Calculated properties

- MgScAg2 [Fm-3m]: DFT (PBEsol) intrinsic resistivity at 300 K 14 μΩ·cm
- Ag2HgSiSe4 [I-42m]: HSE06 + SOC Sa (undoped, 600 K) -510 μV/K, Sa (undoped, 900 K) -347 μV/K, intrinsic Seebeck coefficient along the c axis at 600 K -698 μV/K, intrinsic Seebeck coefficient along the c axis at 900 K -436 μV/K
- La3Pt2Al4 [C2/m]: r2SCAN meta-GGA CIE 1976 lightness 79, redness (a*) -1, CIE b* 4, chroma in the CIE L*a*b* colour space 4
- Sm3Si6N11 [P4bm]: r2SCAN meta-GGA formation enthalpy -1.5 eV per atom